Q: What does r²SCAN give for Os$_4$PrP$_{12}$ [Im$\bar{3}$, #204] (remark: 4f moments left out)?
A: The total magnetic moment is 0.00 μB per formula unit.

Task: estimate the r²SCAN result for PdCa [Cmcm, #63].
Answer: total magnetic moment 0.00 μB per formula unit

Task: estimate the r2SCAN+rVV10 result for BiLaSb$_2$O$_8$ [C2, #5].
Answer: total magnetic moment 0.00 μB per formula unit

Task: estimate the r2SCAN+rVV10 result for Cd$_2$TeSe [R3m, #160].
Answer: total magnetic moment 0.00 μB per formula unit

Task: estimate the r²SCAN result for Ni$_4$O$_3$ [P4/mmm, #123].
Answer: total magnetic moment 0.00 μB per formula unit

Q: What does r2SCAN+U give for orthorhombic Dy₂FeAsO₇ [Imma] (remark: 4f moments left out)?
A: The total magnetic moment is 0.00 μB per formula unit.

Task: estimate the r²SCAN result for Rh$_3$Gd$_5$ [P6$_3$/mcm, #193].
Answer: total magnetic moment 36.99 μB per formula unit

Task: estimate the r²SCAN result for BeNa$_2$SiO$_4$ [I$\bar{4}$, #82].
Answer: total magnetic moment 0.00 μB per formula unit

Q: What does r²SCAN give for PtCo$_2$ [C2/c, #15]?
A: The total magnetic moment is 4.28 μB per formula unit.

Q: What does r²SCAN give for Cu$_7$Ir [Fm$\bar{3}$m, #225]?
A: The total magnetic moment is 0.00 μB per formula unit.

Task: estimate the HSE06+D3 result for RbPO$_3$ [Pnma, #62].
Answer: total magnetic moment 0.00 μB per formula unit

Task: estimate the r²SCAN result for Ir$_2$HfYb [P4/mmm, #123].
Answer: total magnetic moment 0.42 μB per formula unit